DFT results

Within DFT-r2SCAN, palladium silver antimonide (Pd4Ag3Sb) [I4/mmm] (remark: elastically unstable) is found to have an elastic tensor component C11 of 228 GPa, an elastic tensor component C12 of 62.5 GPa, an elastic tensor component C13 of 121 GPa, an elastic tensor component C33 of 172 GPa, an elastic tensor component C44 of 55.0 GPa and an elastic tensor component C66 of -4.5 GPa.
Within DFT-PBEsol, thorium tin oxide (Th3SnO4) [P4/mmm] is found to have a formation energy of -3.10 eV atom⁻¹.